Simulation summary

K3Sc(BO3)2 (P-3m1) / r²SCAN / magnetic moment per formula unit: 0.00 μB
CsBO2 (R-3m) / r2SCAN+rVV10 / magnetic moment: 0.00 μB/formula unit
tetragonal ZrTiAg (P4/nmm) / r²SCAN / M_tot per f.u.: 0.00 μB
Sc4AgCu (P4/mmm) / r2SCAN+D3(BJ) (remark: another spin order may be lower) / total magnetic moment: 2.90 μB/formula unit
hexagonal CaZnPCl (P63mc) / r2SCAN+rVV10 / total magnetic moment: 0.00 μB/formula unit
tetragonal Tl5Te2I (I4/mcm) / r2SCAN+rVV10 / total magnetic moment: 0.00 μB/formula unit
Bi2SnTe5 (Pm) / r2SCAN+rVV10 / total spin moment: 0.00 μB per formula unit
CsCl-type UAs / LDA / magnetic moment: 2.35 μB per formula unit
hexagonal Sc6ZnGa (P-6m2) / r²SCAN / magnetic moment: 2.68 μB per formula unit
rhombohedral Sc2CN (R-3m) / r²SCAN (remark: the magnetic order is undecided) / net magnetic moment: 0.43 μB/formula unit
CuAlP2S6 (R3) / r2SCAN+rVV10 / net moment: 0.00 μB/formula unit
URe2 (Fd-3m) / HSE (remark: another spin order may be lower) / total magnetic moment: 1.44 μB per formula unit
tetragonal BaBiH (I4/mmm) / r2SCAN+rVV10 / total spin moment: 0.00 μB/formula unit
CuGaCl4 (I-4) / r²SCAN / magnetic moment: 0.00 μB/formula unit
orthorhombic RbCu2FeO3 (Pnma) / r²SCAN (remark: another spin order may be lower) / net moment per formula unit: 5.00 μB
tetragonal KAu2As (I41/amd) / HSEsol / magnetic moment: 0.00 μB/formula unit